Computed values

AgMg5 in R32
functional: r2SCAN
worst-axis ρ0λ: 16.5 ×10⁻¹⁶ Ω m²

AuBa2PPd6 in C2/m
functional: r2SCAN
worst-axis ρ0λ: 71.2 ×10⁻¹⁶ Ω m²